Computed values

DFT-r2SCAN predicts that orthorhombic inverse perovskite Ca3SiO in Pnma has a mean Bader effective charge QB of Ca of 1.37 e, a mean Bader effective charge QB of Si of -2.55 e and a mean Bader effective charge QB of O of -1.55 e.